Computed values

sodium tellurite (Na2TeO3) (space group No. 14), gap: HSE06, wavelength: 589, thickness: 500 by r2SCAN with independent particles and HSE06's gap, at 589 nm -> index of refraction at λ = 589 nm (if hν is below the direct bandgap) 1.91, double refraction at 589 nm (if that is longer than the direct-gap wavelength) 0.151
Ti2NiAs (space group P21/m), (100) surface, 9.3 Å film by PBEsol+DMFT -> highest long-lived on-site d-electron moment in the paramagnetic (PM) phase 0.272 μ_B, highest instantaneous on-site magnetic moment of the d electrons 1.643 μ_B, QP mass enhancement 1.264
Nb3Co2Cu (space group P4/mmm) by r2SCAN -> mean atomic volume 14.2 A^3/atom
Pb4Mg2Se5Te (space group No. 156) by PBEsol -> mean atomic volume 34.2 A^3/atom
Al3Ga2Sc2 (space group No. 12) by r2SCAN -> C46 -1.5 GPa
amorphous SiO2, Rh on Si's site by HSE06 (remark: this method failed its lab check; a learned potential made the glass; HSE06 spreads holes too much in silica) -> std. dev. of the +1/0 charge transition level (above VBM, over sites) 0.26 eV, std. dev. of the 0/-1 charge transition level (above VBM, over sites) 0.28 eV, std. dev. of the -1/-2 charge transition level (above VBM, over sites) 0.35 eV
Cr19NdO48 (space group No. 146), temperature: 300 by r2SCAN+U (remark: without scattering by spins) -> largest eigenvalue of κ_lat (r2SCAN+U, phonon BTE, T = 300 K) 1.08 W/(m K), average κ_L at 300 K without isotope scattering (r2SCAN+U, phonon BTE) 1.02 W/(m K), lattice thermal conductivity along the a axis at 300 K from the Boltzmann transport equation with r2SCAN+U 1.08 W/(m K), b-axis κ_L at 300 K from the phonon BTE with r2SCAN+U 1.08 W/(m K), c-axis lattice thermal conductivity at 300 K from the Boltzmann transport equation with r2SCAN+U 0.91 W/(m K)
HgPtCs2H6 (space group No. 164) by r2SCAN -> avg. Bader charge (Cs) 0.83 e, avg. Bader charge (Pt) 0.12 e, avg. Bader charge (Hg) -0.04 e, avg. Bader charge (H) -0.29 e
Cs2HPO3 (space group No. 62) by r2SCAN -> H-site V_zz 1.54 ×10²¹ V/m², asymmetry parameter of the electric field gradient at H 0.01, H quadrupolar coupling magnitude 0.107 MHz, highest ν_NQR(H) 0.080 MHz, P-site V_zz 2.85 ×10²¹ V/m², asymmetry parameter of the electric field gradient at P 0.08
AgPt2B (space group No. 63) by r2SCAN -> CIELAB lightness L* 79, redness (a*) 2, color parameter b* 1, C*_ab 2
Zr5Pb3 on SiGe(001) by r2SCAN with HSE06 band edges (remark: this method failed its lab check) -> Schottky barrier height for electrons 0.50 eV, Schottky barrier height for holes 0.54 eV
U4BaO10 (space group No. 139) by r2SCAN+U -> ε_2^inter(3 eV) 1.4, ε_2^inter(5 eV) 4.4
lanthanum diphosphide (LaP2) (space group No. 9) by r2SCAN (remark: signs depend on the cell's orientation) -> piezoelectric strain coefficient d31 -0.9 pC/N, piezoelectric strain coefficient d32 1.6 pC/N, piezoelectric strain coefficient d33 -0.9 pC/N, piezoelectric strain coefficient d35 -2.2 pC/N
Ga2ZnSiAs4(101) (space group No. 121), half a plane of Zn termination above As, from the bulk band edges by HSE06 -> surface ionization energy 5.15 eV
GaInZnTeS3 (space group No. 1), mobile electrons by HSE06+SOC -> absolute Seebeck coefficient S(T = 300 K) at doping level N = 1e+18 cm⁻³ -303 μV/K, absolute Seebeck coefficient S(T = 300 K) at doping level N = 1e+19 cm⁻³ -127 μV/K, absolute Seebeck coefficient S(T = 300 K) at doping level N = 1e+20 cm⁻³ -41 μV/K
CaRb2Cl3F (space group No. 71) by r2SCAN+rVV10 -> per-atom electron population of the occupied Rb(4p) states 6.0, centre of gravity of the occupied Rb 4p states with respect to the top of the valence band -8.35 eV, per-atom electron population of the occupied Cl(3p) states 5.8, centre of gravity of the occupied Cl 3p states with respect to the top of the valence band -0.72 eV, per-atom electron population of the occupied F(2p) states 5.8, centre of gravity of the occupied F 2p states with respect to the top of the valence band -1.88 eV